DFT results

At the r2SCAN meta-GGA level, YInS3 (space group Pnma) shows a Debye mean of the sound speeds of 3.11 km/s, a highest sound speed in any direction of 5.96 km/s, a lowest sound speed in any direction of 2.43 km/s, an acoustic impedance of a polycrystal of 24.5 MRayl and a least lattice thermal conductivity at 300 K by Cahill's model of 0.72 W/(m K).